Computed values

When Zr2V4Ga3C3 (zirconium vanadium gallium carbide) (space group C2/c) is calculated with DFT-r2SCAN, the ΔEf is -0.7 eV per atom. When PdPt9Sb2 (palladium platinum antimonide) (space group P4/mmm) is calculated with DFT-r2SCAN, the ΔEf is -0.1 eV per atom. We ran OFR2 on Sc3Te2Se2 (space group C2/m) (remark: doubtful: it includes the strain energy of another functional's geometry) and found that its ΔEf is -1.6 eV per atom. We ran r²SCAN+rVV10 on La2MgSb2 (lanthanum magnesium antimonide) (space group P4/mbm) and found that its ΔEf is -1.1 eV per atom. When In2Ga2N3As (space group Pm) is calculated with r²SCAN+SOC, the ΔEf is -0.1 eV per atom. We ran r²SCANh on Li2GeO3 (space group Cmc2_1) and found that its ΔEf is -2.1 eV per atom. We ran DFT (LDA) on Sc6NiRu2Ir3 (space group C2/m) (remark: doubtful: it includes the strain energy of another functional's geometry) and found that its ΔEf is -0.8 eV per atom. When intermetallic Y3Au2Pd3 (space group P-62m) is calculated with PET-OMat-S (machine-learned potential), the ΔEf is -0.9 eV per atom. We ran DFT-r2SCAN on RaSc2(SeO3)4 (space group P-1) and found that its ΔEf is -2.0 eV per atom. We ran DFT-r2SCAN on NaHf6O2(CN2)3F15 (space group P-6m2) and found that its ΔEf is -2.9 eV per atom. We ran r²SCAN+U on Bi3MnO7 (bismuth manganese oxide) (space group Pm) and found that its ΔEf is -1.4 eV per atom. We ran DFT-r2SCAN on NaMg2RuH7 (space group P63/mmc) and found that its ΔEf is -0.4 eV per atom. We ran PET-OMat-S (machine-learned potential) on intermetallic W3Ni (space group Pm-3n) and found that its ΔEf is 0.1 eV per atom. We ran r²SCAN+U on AgCu3F7 (space group C2/m) and found that its ΔEf is -1.7 eV per atom. We ran r²SCAN+rVV10 on PdThTe2 (palladium thorium telluride) (space group P3m1) and found that its ΔEf is -1.1 eV per atom. We ran r²SCAN+rVV10 on Na3USb3Se8 (space group R-3m) and found that its ΔEf is -0.9 eV per atom. We ran DFT-r2SCAN on MgCuSb (magnesium copper antimonide) (space group P6_3/mmc) and found that its ΔEf is -0.2 eV per atom. When Fe3CoPtNi (space group P4mm) is calculated with rMS-RPBEl (remark: doubtful: it includes the strain energy of another functional's geometry), the ΔEf is -0.1 eV per atom. We ran DFT-r2SCAN on BaIrTe3 (space group P21/c) and found that its ΔEf is -1.0 eV per atom. We ran DFT-r2SCAN on C5A3 (Ca5Al6O14) and found that its ΔEf is -3.3 eV per atom. We ran DFT-r2SCAN on Ca2RhN2 (calcium rhodium nitride) (space group C2/m) and found that its ΔEf is -0.7 eV per atom. When Ga2AlN3 (gallium aluminum nitride) (space group Cmc2_1) is calculated with r²SCAN+D4, the ΔEf is -1.0 eV per atom. When BiGaO2(CO3) (space group P-1) is calculated with r²SCAN+rVV10, the ΔEf is -1.7 eV per atom. When TiSn3O5 (space group P21/c) is calculated with r²SCAN+rVV10, the ΔEf is -2.0 eV per atom. We ran r²SCAN+rVV10 on ZnO (zinc oxide) (space group P4/nmm) and found that its ΔEf is -1.3 eV per atom. When ZnO (zincite, P63mc) is measured, the formation enthalpy is -350.46 kJ/mol (298 K). When a random alloy of Zn0.625Mg0.375GeAs2 (space group I-42d) is calculated with DFT-r2SCAN, the ΔEf is -0.3 eV per atom. We ran DFT-PBEsol on MgLu2TiO6 (magnesium lutetium titanium oxide) (space group R-3) and found that its ΔEf is -3.2 eV per atom. We ran DFT-r2SCAN on YAgSiS4 (space group P2_1/m) and found that its ΔEf is -1.2 eV per atom. When Mg2CdSnSe4 (magnesium cadmium tin selenide) (space group Fmmm) is calculated with DFT-PBEsol, the ΔEf is -0.8 eV per atom. We ran DFT-HSE06 on Zr4Ni4AlGaSb2 (space group I-4) and found that its ΔEf is -0.8 eV per atom. We ran r²SCAN+rVV10 on AlPSe4 (space group P222) and found that its ΔEf is -0.4 eV per atom. We ran r²SCAN+rVV10 on La2ReO5 (lanthanum rhenium oxide) (space group I4/m) and found that its ΔEf is -3.1 eV per atom.